DFT results

r²SCAN+rVV10 shifted to the HSE06 gap gives K3Se2Te2V (Fmm2) a calculated absorption onset energy minus bandgap of 0.03 eV, a direct absorption edge (α = 10 μm⁻¹) of 2.01 eV, a direct absorption coefficient at 589 nm of 14 per μm and an ideal PCE at 0.5 μm absorber thickness (direct transitions only) of 30.3 %. r²SCAN+rVV10 shifted to the HSE06 gap gives InPb2S6U (R3) a calculated absorption onset energy minus bandgap of 0.35 eV, a direct absorption edge (α = 10 μm⁻¹) of 2.69 eV, a direct absorption coefficient at 589 nm of 0.11 per μm and an ideal PCE at 0.5 μm absorber thickness (direct transitions only) of 14.3 %. r²SCAN shifted to the HSE06 gap predicts that silver bismuth sulphide (R-3m) has a calculated absorption onset energy minus bandgap of 0.74 eV, a direct absorption edge (α = 10 μm⁻¹) of 2.22 eV, a direct absorption coefficient at 589 nm of 2.1 per μm and an ideal PCE at 0.5 μm absorber thickness (direct transitions only) of 12.5 %. r²SCAN+rVV10 shifted to the HSE06 gap gives AgCl5CsZn (C2/c) a calculated absorption onset energy minus bandgap of 0.04 eV, a direct absorption edge (α = 10 μm⁻¹) of 1.41 eV and an ideal PCE at 0.5 μm absorber thickness (direct transitions only) of 31.9 %. r²SCAN+rVV10 shifted to the HSE06 gap gives NbOBr2 (C2) a calculated absorption onset energy minus bandgap of 0.33 eV, a direct absorption edge (α = 10 μm⁻¹) of 3.28 eV, a direct absorption coefficient at 589 nm of 0.98 per μm and an ideal PCE at 0.5 μm absorber thickness (direct transitions only) of 12.2 %. r²SCAN+rVV10 shifted to the HSE06 gap gives CaCeRb2Se4 (P2/m) a calculated absorption onset energy minus bandgap of 0.43 eV, a direct absorption edge (α = 10 μm⁻¹) of 2.62 eV, a direct absorption coefficient at 589 nm of 0.29 per μm and an ideal PCE at 0.5 μm absorber thickness (direct transitions only) of 15.2 %. r²SCAN shifted to the HSE06 gap with spin–orbit coupling predicts that Ba2Cd2O2SeTe (P3m1) has a calculated absorption onset energy minus bandgap of 1.14 eV, a direct absorption edge (α = 10 μm⁻¹) of 3.29 eV, a direct absorption coefficient at 589 nm of 0.37 per μm and an ideal PCE at 0.5 μm absorber thickness (direct transitions only) of 10.6 %. r²SCAN shifted to the HSE06 gap predicts that AmBa2BiO6 (C2/m) has a calculated absorption onset energy minus bandgap of 0.13 eV, a direct absorption edge (α = 10 μm⁻¹) of 1.71 eV, a direct absorption coefficient at 589 nm of 49 per μm and an ideal PCE at 0.5 μm absorber thickness (direct transitions only) of 26.9 %. r²SCAN shifted to the HSE06 gap predicts that Ca6N3IF2 (P-3m1) has a calculated absorption onset energy minus bandgap of 0.36 eV, a direct absorption edge (α = 10 μm⁻¹) of 3.55 eV, a direct absorption coefficient at 589 nm of 0.00 per μm and an ideal PCE at 0.5 μm absorber thickness (direct transitions only) of 4.7 %. r²SCAN+rVV10 shifted to the HSE06 gap gives F6RhTl (C2/m) a calculated absorption onset energy minus bandgap of 0.23 eV, a direct absorption edge (α = 10 μm⁻¹) of 3.15 eV, a direct absorption coefficient at 589 nm of 0.00 per μm and an ideal PCE at 0.5 μm absorber thickness (direct transitions only) of 5.8 %. r²SCAN+rVV10 shifted to the HSE06 gap predicts that Br2Cs2I4Ta (C2/m) has a calculated absorption onset energy minus bandgap of 1.14 eV, a direct absorption edge (α = 10 μm⁻¹) of 2.52 eV, a direct absorption coefficient at 589 nm of 0.20 per μm and an ideal PCE at 0.5 μm absorber thickness (direct transitions only) of 7.3 %. r²SCAN shifted to the HSE06 gap predicts that Rb3CaF6 (P-1) has a calculated absorption onset energy minus bandgap of 0.13 eV, a direct absorption edge (α = 10 μm⁻¹) of 2.68 eV, a direct absorption coefficient at 589 nm of 0.00 per μm and an ideal PCE at 0.5 μm absorber thickness (direct transitions only) of 9.3 %. r²SCAN+U shifted to the HSE06 gap predicts that AlBi2NiO6 (R3) has a calculated absorption onset energy minus bandgap of 0.29 eV, a direct absorption edge (α = 10 μm⁻¹) of 1.30 eV, a direct absorption coefficient at 589 nm of 31 per μm and an ideal PCE at 0.5 μm absorber thickness (direct transitions only) of 23.3 %. r²SCAN+rVV10 shifted to the HSE06 gap gives Ag2CsPS4 (I222) a calculated absorption onset energy minus bandgap of 1.03 eV, a direct absorption edge (α = 10 μm⁻¹) of 3.97 eV, a direct absorption coefficient at 589 nm of 0.00 per μm and an ideal PCE at 0.5 μm absorber thickness (direct transitions only) of 2.7 %. r²SCAN+rVV10 shifted to the HSE06 gap predicts that AuKNaP (P2_1/m) has a calculated absorption onset energy minus bandgap of 0.37 eV and a direct absorption edge (α = 10 μm⁻¹) of 1.67 eV. r²SCAN+rVV10 shifted to the HSE06 gap gives AlMgSe4Y (Imma) a calculated absorption onset energy minus bandgap of 1.09 eV, a direct absorption edge (α = 10 μm⁻¹) of 3.37 eV, a direct absorption coefficient at 589 nm of 0.82 per μm and an ideal PCE at 0.5 μm absorber thickness (direct transitions only) of 18.6 %.